Simulation summary

[DFT-r2SCAN] SnMn₂S₄ (P2/m, no. 10): D(EF) with spin-orbit interaction = 0.20 per eV per atom
[DFT-r2SCAN] GdPt2Ge2 (P4/nmm): avg. Bader vol. (Gd) = 17.6 Å^3, avg. Bader vol. (Pt) = 22.6 Å^3, avg. Bader vol. (Ge) = 15.1 Å^3
[DFT-r2SCAN] ZrNi6Al (P4/mmm), +1.5% biaxial strain in the (110) plane (remark: without LO-TO splitting): top zone-centre optical mode = 325 1/cm
[r2SCAN+rVV10] Sn₂Cs₃Br₉ (P3̄m1, no. 164): D(EF) with spin-orbit interaction = 0.02 per eV per atom
[OFR2] Ba2LaHfO6 (C2/m): formation enthalpy = -3.1 eV/atom
[DFT-r2SCAN] Ba₃SiO₅ (I4/mcm, no. 140): rms atomic displacement of barium per Cartesian direction at 0 K = 0.038 Å, rms atomic displacement of silicon per Cartesian direction at 0 K = 0.043 Å, rms atomic displacement of oxygen per Cartesian direction at 0 K = 0.067 Å
[DFT-r2SCAN] Ag₃Cl₂F₃ (Cm, no. 8): avg. Bader vol. (Ag) = 17.6 Å^3, avg. Bader vol. (Cl) = 26.8 Å^3, avg. Bader vol. (F) = 15.0 Å^3
[r2SCAN shifted to the HSE06 gap] UTm₂Ca₃N₆ (C2/m, no. 12) (remark: 4f levels left out): direct absorption edge (α = 1 μm⁻¹) = 2.86 eV, calculated E_onset − Eg = 0.06 eV, direct absorption edge (α = 10 μm⁻¹) = 3.04 eV, α_dir(589 nm) = 0.00 per μm, ideal solar conversion efficiency of a 0.5 micron thick PV cell without phonon-assisted absorption = 6.0 %
[PBE0] monoclinic Ga₂O₃, Hᵢ center (remark: at or just beyond a band edge in HSE06): trap level Et − Ev (1−/1+) = 4.79 eV, trap depth Ec − Et (1−/1+) = 0.12 eV
[optB88-vdW] AlSc₂ (P6₃/mmc, no. 194), -0.5% (101̄0) biaxial strain: calculated band gap Eg = 0.0 eV
[DFT-HSE06] CaLa2In9 (P4/mmm), neutral La vacancy, 24-atom cell, from the pure elements (remark: doubtful: it includes the strain energy of another functional's geometry): defect formation enthalpy ΔHf = 3.1 eV
[optB88-vdW] NbHfSe₃Te (P3m1, no. 156): volume per atom = 26 A^3/atom
[DFT-r2SCAN] inverse spinel Ga₂CuO₄ (P4₁22, no. 91): electron effective mass mn* (density of states) = 24 mₑ, conduction band effective density of states Nc at 300 K = 3e+21 cm⁻³, gap to the next-higher conduction band in the same spin channel = 0.00 eV, hole mass = 43 mₑ, density of states effective mass of holes = 33 mₑ, effective valence band density of states (300 K) = 4.7e+21 cm⁻³
[r2SCAN+rVV10] orthorhombic BiInO₃(010)/orthorhombic LaYO₃(100): W_sep = 2.27 J/m², shortest interatomic distance across the interface = 2.11 Å, interface dipole potential = 0.73 eV
[DFT-r2SCAN] Mo₂TaSi₆ (C222, no. 21): L* (CIELAB colour) = 77, a* coordinate in CIELAB color space = 0.00, b* value = 0.00, C*ab = 1
[SevenNet-0 (machine-learned potential)] Ir₆WTa (P6̄m2, no. 187), -2% (0001) biaxial strain: volume per atom = 15 A^3/atom
[DFT-HSE06] VCs₂I₃F (Immm, no. 71), uniaxial strain ε = +1% along [010]: cell parameter a = 4.295 Å, length of lattice vector b = 6.230 Å, cell parameter along the c axis = 19.78 Å, crystal density = 4.495 g/cm3, mean NN distance = 2.952 Å, smallest first-neighbour distance of vanadium = 2.147 Å
[DFT-HSE06] NiCs₂As₂ (Cmcm, no. 63): calculated band gap Eg = 0.0 eV
[DFT-r2SCAN] Rb₂CN₂ (C2/m, no. 12): shortest C–N distance = 1.24 Å, shortest Rb–N distance = 2.94 Å
[DFT-r2SCAN] FeMn₃Nb₂ (C2, no. 5): normalized volume derivative of the magnetic moment, (V/M)(dM/dV) = 1.84, bulk modulus B = 127 GPa
[DFT-r2SCAN] Ti₃RhSe₆ (R3̄, no. 148): per-atom electron population of the occupied Rh(4d) states = 8.1, band center ε_4d − EF of occupied Rh states = -2.81 eV, per-atom electron population of the occupied Ti(3d) states = 2.8, band center ε_3d − EF of occupied Ti states = -2.82 eV, per-atom electron population of the occupied Se(4p) states = 4.5, band center ε_4p − EF of occupied Se states = -3.83 eV
[DFT-r2SCAN] FeTaSi (Cmcm, no. 63): avg. Bader vol. (Ta) = 14.4 Å^3, avg. Bader vol. (Fe) = 11.9 Å^3, avg. Bader vol. (Si) = 14.2 Å^3
[r2SCAN shifted to the HSE06 gap] NbTaMgRa₃O₉ (P3m1, no. 156): ordinary refractive index at 589 nm = 2.14, refractive index n in the crystallographic c direction at λ = 589 nm = 2.11
[DFT-r2SCAN] AgPdHfMg (F4̄3m, no. 216): plasma frequency ωp = 5.32 eV, root mean square (RMS) electron velocity on the Fermi surface = 5.79 ×10⁵ m/s, resistivity–mean free path product (ρλ) = 10.4 ×10⁻¹⁶ Ω m²
[DFT-r2SCAN] ZnBa₂F₆ (P3̄m1, no. 164), uniaxial strain ε = +1.5% along [0001]: strain averaged over the two transverse directions = -0.479 %
[DFT-HSE06] ordered MoSe₀.₂₅S₁.₇₅ (P6₃mc, no. 186): calculated minimum direct energy gap = 2.02 eV, calculated electronic band gap Eg with SOC included = 1.54 eV
[DFT-r2SCAN] Cu₂YbLiP₂ (0001) surface (P3̄m1, no. 164), terminated by a half-occupied layer of Li, with Cu beneath: WF = 3.4 eV
[r2SCAN+rVV10 with HSE06 band edges] CdI2-type ZrSe₂, Mn_Zr center: ZPL position for hole capture by a center of charge -1 = 0.50 eV, Franck-Condon shift dFC for capture of a hole by a center of charge -1 = 0.35 eV, average phonon energy for hole capture in charge state -1 = 18 meV, lower limit on the Huang–Rhys factor for hole capture by a center of charge -1 = 19.0, classical hole capture barrier (q = -1) = 0.02 eV
[DFT-r2SCAN] Zn₈Pd₄Ca (I4/mmm, no. 139): volume per atom = 16 A^3/atom
[DFT-r2SCAN] NiSr₆Ba₈ (R3̄, no. 148): per-atom electron population of the occupied Ba(5p) states = 6.0, band center ε_5p − EF of occupied Ba states = -14.59 eV, per-atom electron population of the occupied Ni(3d) states = 9.2, band center ε_3d − EF of occupied Ni states = -1.62 eV
[r2SCAN shifted to the HSE06 gap] Cd3GeSe2F6 (C2/m): zero-frequency electronic refractive index = 2.01, electronic part of the relative permittivity (εel) = 4.03, optical constant n at 589 nm = 2.09, static electronic birefringence = 0.163, birefringence (λ = 589 nm) = 0.188, reciprocal dispersive power = 15
[r2SCAN+rVV10] ZrAgRbTe₂S (P2₁/m, no. 11): volume per atom = 29 A^3/atom